Simulation summary

| Formula | Space group | System | Functional | Remark | Result |
|---|---|---|---|---|---|
| ZnGa2GeP4 | I-42m, no. 121 | - | HSE | - | magnetic moment 0.00 Bohr magnetons per atom |
| Mg3VO4 | P6_3/mmc, no. 194 | - | r²SCAN | - | modulus of elasticity in shear 128 GPa; Young's modulus of elasticity 307 GPa |
| ordered MgTe0.8Se0.2 | P3m1, no. 156 | Li dopant on a Mg site (Li_Mg) | r2SCAN+rVV10, against HSE06's band edges | - | trap depth of the deepest defect level, relative to the nearest band edge 0.58 eV; acceptor energy level EA measured from the top of the valence band 0.58 eV |
| Ag3VSe3S | R3m | - | HSE06 + SOC | - | intrinsic electron or hole concentration at 900 K 4.2e+16 per cm³ |
| Ca3Al3TaSi2O14 | P321, no. 150 | - | r²SCAN | - | centre of the most intense infrared absorption band 720 cm⁻¹; infrared intensity IIR of the strongest IR-active phonon 2373 km/mol; total infrared absorption intensity 17487 km/mol; ωLO,max 1054 cm⁻¹ |
| hexagonal MgB2(0001) grown on TiO2(112) (I4_1/amd) | - | - | r2SCAN+rVV10 | this method failed a lab check: work of separation | interface separation energy 1.75 J/m^2 |
| Fe3B2 | Immm, no. 71 | - | r²SCAN | - | magnetic moment 1.38 Bohr magnetons per atom |
| Y2CoCu | Amm2 | - | r2SCAN + SOC | - | Co orbital moment for magnetization along the b axis 0.061 μ_B; orbital moment per Co atom (M ∥ c) 0.067 μ_B |
| Bi3SbS6 | P21/m | holes | r2SCAN + SOC | The undoped crystal's own electrons and holes change the coefficient by 10 μV/K or more up to 10¹⁹ per cm³ at 900 K, and the second set's often at heavier doping and lower temperature too. Those values, of which some even have their sign reversed, hang on the gap, and on giving electrons and holes the same relaxation time. r2SCAN usually makes a gap too narrow. HSE06 gives these bands a gap of 1.19 eV | (PF/τ)_max (300 K) 8.9 ×10¹⁰ W/(m K² s); (PF/τ)_max (600 K) 17 ×10¹⁰ W/(m K² s); (PF/τ)_max (900 K) 22 ×10¹⁰ W/(m K² s) |
| β-Ga2O3 | C2/m, no. 12 | Be–F defect pair (Be_Ga–F_O) | r²SCAN | - | binding energy (energy cost of separating the pair) for Be_Ga^0 + F_O^+ -> (Be_Ga-F_O)^+ 0.52 eV; binding energy (energy cost of separating the pair) for Be_Ga^- + F_O^+ -> (Be_Ga-F_O)^0 1.10 eV |
| C14H4Te12 | P2_1, no. 4 | - | DD-r2SCANH | - | computed band gap 1.54 eV |
| MgP2O6 | C2/c | (110) surface, ending in O over MgO, from the bulk band edges | r²SCAN | - | VBM depth below vacuum 7.86 eV |
| Sc3GeTe2 | Fddd, no. 70 | - | HSE | - | computed band gap 0.00 eV |
| NiAuBi3 | P2_1/m, no. 11 | - | r2SCAN+rVV10 | - | intensity reflection coefficient at 450 nm 60 %; intensity reflection coefficient at 550 nm 62 %; intensity reflection coefficient at 633 nm 63 %; intensity reflection coefficient at 650 nm 63 % |
| PdCu5Zn6 (10-18) | P-3m1, no. 164 | - | r²SCAN | - | work function Φ 4.46 eV |
| PdAsP | Cc, no. 9 | temperature: 300, mass of: P, mass: 74.9 | Boltzmann equation in r2SCAN, with P's mass set to 74.9 | - | share of κ_lat due to interband phonon tunnelling at 300 K (r2SCAN, Boltzmann equation, mass substitution on one element) 0.00 %; four-phonon contribution to the total scattering rate of heat-carrying phonons at 300 K with one element's mass modified (BTE, r2SCAN) 9.0 %; phonon mean free path at 50% cumulative lattice thermal conductivity at 300 K (BTE, r2SCAN, one element's mass changed) 127.8 nm; a-axis lattice thermal conductivity κ_lat at 300 K with mass substitution on one element (r2SCAN, phonon BTE) 19.14 W m⁻¹ K⁻¹; κl,b (300 K, BTE, r2SCAN, mass substitution on one element) 29.38 W m⁻¹ K⁻¹; phonon thermal conductivity in the c direction at 300 K from the BTE with r2SCAN force constants and one element assigned a different mass 33.03 W m⁻¹ K⁻¹ |
| BaLaSn2N3 | C2/m, no. 12 | - | r²SCAN | - | ρ_calc 6.25 g/cm^3; energy above the lowest-energy combination of other phases 102 meV per atom; cohesive energy 4.48 eV atom⁻¹ |
| Cs4AuCuAs2 | C2/m, no. 12 | 6 GPa | r²SCAN | - | a 7.492 angstrom; b lattice parameter 10.52 angstrom; unit cell dimension c 5.947 angstrom; ρ_calc 6.675 g/cm^3; mean nearest-neighbour distance 2.922 angstrom; min. Cs–1NN distance 3.506 angstrom |
| CuFeIrO6 | P-31c, no. 163 | - | HSE | - | computed band gap 0.54 eV |
| CaBeSi2O6 | C2/c | - | r²SCAN | - | me* along b 0.52 m_e; electron mass parallel to the c-axis 0.54 m_e; me* (⊥ bc) 0.54 m_e |
| anatase TiO2 | I4_1/amd, no. 141 | Mg–vacancy defect pair (Mg_Ti–V_O) | HSE | Mg_Ti–v_O(+2) is lower with its parts further apart; the host may rearrange around Mg_Ti–v_O(+2) | total spin moment for q = +2 0 μ_B |
| BiSc4Te3 | Cmmm | - | r2SCAN+rVV10 | - | unscreened Drude plasma energy 4.18 eV; lowest-energy plasmon 16.77 eV; solar absorptivity of the opaque material 57 %; visible transmittance T_vis at a film thickness of 10 nm 52 %; energy width ΔE of the hyperbolic window 0.00 eV; average interband ε₂ between 800 and 2500 nm 5.4 |
| amorphous HfSiO4 | - | Hf on Si's site | HSE | this method failed its lab check; a learned potential made the glass; the carrier often lies away from the defect | standard deviation over sites of the 0/-1 transition level above the valence band edge 0.22 eV |
| Fr2PoBr6 | Fm-3m, no. 225 | - | HSE | - | computed direct gap Eg^dir 3.47 eV; computed band gap with SOC 2.38 eV; computed direct band gap with SOC 2.69 eV |
| GeVO4F | P2_1/m, no. 11 | - | r²SCAN | - | ion-clamped dielectric constant (r²SCAN) 3.86 |
| CdAl4As4S (11-20) | R3m, no. 160 | CdAl4As4S termination above CdAl4As4S, from the bulk band edges | HSE | - | CBM depth below vacuum 3.51 eV |
| KZn2(BO3)Br2 | R32, no. 155 | 300 K | r²SCAN | - | median group speed of heat-conducting phonon modes 1.6 km/s |
| Y2ZnMnO6 | P2_1/c, no. 14 | - | r2SCAN+U | - | magnetic moment 0.30 Bohr magnetons per atom |
| SrNiO(BO3) | Pnma, no. 62 | - | r2SCAN+U | - | ΔEf -2.34 eV atom⁻¹ |
| La2Zn | C2/m, no. 12 | - | r²SCAN | - | unscreened Drude plasma energy 2.94 eV; smallest eigenvalue of the unscreened plasma frequency tensor 2.89 eV; lowest-energy plasmon 10.96 eV; −ε1/ε2 at 633 nm 0.60; solar absorptivity of the opaque material 29 %; visible transmittance T_vis at a film thickness of 10 nm 21 % |
| GaInPSb | I2_12_12_1, no. 24 | - | r²SCAN | - | lowest zone-center optical phonon frequency (negative if imaginary) 60.50 cm⁻¹ |
| CH3LaO7S | P4_3, no. 78 | - | r2SCAN+rVV10 | - | electric field gradient (EFG) Vzz at sulfur nuclei -0.55 ×10²¹ V/m²; η of the EFG at S 1; modulus of the sulfur nuclear quadrupole coupling e²Qq/h 0.917 MHz; maximum sulfur nuclear quadrupole resonance (NQR) frequency 0.530 MHz |